DFT results

Formula, Space group, Functional, Result
TlC3H2S, "P-1, #2", r2SCAN with spin–orbit coupling, spin splitting of the valence band 0.00 meV; valence-band spin-splitting constant 0.00 eV Å; spin-splitting energy ΔE (CB) 0.00 meV; spin-splitting coefficient α for conduction electrons 0.00 eV Å
Fr3Sb2Cl9, P-3m1, r2SCAN with spin–orbit coupling, spin splitting of the valence band 0.00 meV; valence-band spin-splitting constant 0.00 eV Å; spin-splitting energy ΔE (CB) 0.00 meV; spin-splitting coefficient α for conduction electrons 0.00 eV Å
C7H5Cl2NO2, "P212121, #19", r2SCAN with spin–orbit coupling, spin splitting of the valence band 4 meV; spin-splitting energy ΔE (CB) 0.00 meV
AgGaI3Br, P1, r2SCAN with spin–orbit coupling, spin splitting of the valence band 7 meV; valence-band spin-splitting constant 0.19 eV Å; spin-splitting energy ΔE (CB) 15 meV; spin-splitting coefficient α for conduction electrons 0.20 eV Å
Ca3C3Te, P-6m2, r2SCAN with spin–orbit coupling, spin splitting of the valence band 0.00 meV; spin-splitting energy ΔE (CB) 0.00 meV
Ce(IO3)2F2, "Pna21, #33", r2SCAN with spin–orbit coupling, spin splitting of the valence band 7 meV; spin-splitting energy ΔE (CB) 4 meV
Sr2Sn, "Fm-3m, #225", r2SCAN with spin–orbit coupling, spin splitting of the valence band 0.00 meV; valence-band spin-splitting constant 0.00 eV Å; spin-splitting energy ΔE (CB) 0.00 meV; spin-splitting coefficient α for conduction electrons 0.00 eV Å
CaY2H8, "Immm, #71", r2SCAN with spin–orbit coupling, spin splitting of the valence band 0.00 meV; valence-band spin-splitting constant 0.00 eV Å; spin-splitting energy ΔE (CB) 0.00 meV; spin-splitting coefficient α for conduction electrons 0.00 eV Å
KCdPO4, "Cmcm, #63", r2SCAN with spin–orbit coupling, spin splitting of the valence band 0.00 meV; valence-band spin-splitting constant 0.00 eV Å; spin-splitting energy ΔE (CB) 0.00 meV; spin-splitting coefficient α for conduction electrons 0.00 eV Å
Ag2ZnIn2S5, "Cm, #8", r2SCAN with spin–orbit coupling, spin splitting of the valence band 1 meV; valence-band spin-splitting constant 0.13 eV Å; spin-splitting energy ΔE (CB) 0.00 meV; spin-splitting coefficient α for conduction electrons 0.09 eV Å
BaHgBr6, "P2/m, #10", r2SCAN with spin–orbit coupling, spin splitting of the valence band 0.00 meV; valence-band spin-splitting constant 0.00 eV Å; spin-splitting energy ΔE (CB) 0.00 meV; spin-splitting coefficient α for conduction electrons 0.00 eV Å
RbNa2SbBr6, "R3, #146", r2SCAN with spin–orbit coupling, spin splitting of the valence band 67 meV; spin-orbit split-off energy of the conduction band 0.48 eV; spin-splitting energy ΔE (CB) 110 meV
Cs3In5Ga4, "I-4m2, #119", r2SCAN with spin–orbit coupling, spin splitting of the valence band 22 meV; spin-splitting energy ΔE (CB) 11 meV
RaSrPb2O6, "Pmc21, #26", r2SCAN with spin–orbit coupling, spin splitting of the valence band 14 meV; spin-splitting energy ΔE (CB) 2 meV; spin-splitting coefficient α for conduction electrons 0.11 eV Å
C3H10Cl2N2, "P21/c, #14", r2SCAN with spin–orbit coupling, spin splitting of the valence band 0.00 meV; valence-band spin-splitting constant 0.00 eV Å; spin-splitting energy ΔE (CB) 0.00 meV; spin-splitting coefficient α for conduction electrons 0.00 eV Å
KNa4SbO5, "C2/m, #12", r2SCAN with spin–orbit coupling, spin splitting of the valence band 0.00 meV; valence-band spin-splitting constant 0.00 eV Å; spin-splitting energy ΔE (CB) 0.00 meV; spin-splitting coefficient α for conduction electrons 0.00 eV Å
BaCa2(PO4)2, "R-3, #148", r2SCAN with spin–orbit coupling, spin splitting of the valence band 0.00 meV; valence-band spin-splitting constant 0.00 eV Å; spin-splitting energy ΔE (CB) 0.00 meV; spin-splitting coefficient α for conduction electrons 0.00 eV Å
orthorhombic Sb2Se3, "Pnma, #62", r2SCAN with spin–orbit coupling, spin splitting of the valence band 0.00 meV; valence-band spin-splitting constant 0.00 eV Å; spin-splitting energy ΔE (CB) 0.00 meV; spin-splitting coefficient α for conduction electrons 0.00 eV Å
Na6Be2O5, P42/mnm, r2SCAN with spin–orbit coupling, spin splitting of the valence band 0.00 meV; valence-band spin-splitting constant 0.00 eV Å; spin-splitting energy ΔE (CB) 0.00 meV; spin-splitting coefficient α for conduction electrons 0.00 eV Å
BaCaHfZrO6, "F-43m, #216", r2SCAN with spin–orbit coupling, spin splitting of the valence band 0.00 meV; spin-orbit split-off energy of the conduction band 0.14 eV; spin-splitting energy ΔE (CB) 0.00 meV
C7H5NSSe, P21/c, r2SCAN with spin–orbit coupling, spin splitting of the valence band 0.00 meV; valence-band spin-splitting constant 0.00 eV Å; spin-splitting energy ΔE (CB) 0.00 meV; spin-splitting coefficient α for conduction electrons 0.00 eV Å
C8H16Cl2N2OPtS, "P-1, #2", r2SCAN with spin–orbit coupling, spin splitting of the valence band 0.00 meV; valence-band spin-splitting constant 0.00 eV Å; spin-splitting energy ΔE (CB) 0.00 meV; spin-splitting coefficient α for conduction electrons 0.00 eV Å
C28H24N8O10Zn, "P-1, #2", r2SCAN with spin–orbit coupling, spin splitting of the valence band 0.00 meV; valence-band spin-splitting constant 0.00 eV Å; spin-splitting energy ΔE (CB) 0.00 meV; spin-splitting coefficient α for conduction electrons 0.00 eV Å